PBEsol gives Cs4Mg2SnSi in Amm2 a unit cell volume of 686.0 Å³ and a number of formula units Z of 2.